| Compound | Symmetry | Case | Theory | Result | experimental value |
|---|---|---|---|---|---|
| SiB6 | R-3m | - | DFT-r2SCAN | density 2.38 g/cm3; decomposition energy ΔEd (compound minus competing phases) 72 meV atom⁻¹; energy of cohesion 5.93 eV atom⁻¹; density of states at the Fermi energy 0.22 per eV per atom | SiB6 (phase not stated): density = 2.43 g/cm³ |
| hcp Hf | P6_3/mmc | +3% shear deformation between [0001] and [11-20] | DFT-PBEsol | electron-phonon resistivity at 300 K 31.8 μΩ-cm | unstrained Hf (hcp, P63/mmc): resistivity = 35.5 μΩ cm |
| CaRhTe | P6_3/mmc | - | DFT-PBE | formation energy from the elements -0.82 eV atom⁻¹ | - |
| KCo2O4 | P2_1/m | - | DFT-r2SCAN | density 4.32 g/cm3; energy of cohesion 4.56 eV atom⁻¹; density of states at the Fermi energy 0.25 per eV per atom | - |
| rutile-type OsO2 | - | -3% isotropic strain within the (110) plane | DFT-PBE | electronic density of states near the Fermi level (within about 0.2 eV) 0.566 states/eV per atom; strain energy per atom 49.96 meV atom⁻¹; average in-plane normal stress (+ tensile, − compressive) -25.22 GPa | - |
| Ga2AlS3Cl3 | P1 | - | DFT-PBE | net spin moment 0.00 μ_B/atom | - |
| AlN | - | uniaxial [11-20] strain of +3% | DFT-PBEsol | electron effective mass m* 0.29 m_0 | - |
| ordered HgS0.5Te0.5 | P3m1 | - | DFT (LDA) | calculated Eg 0.00 eV | - |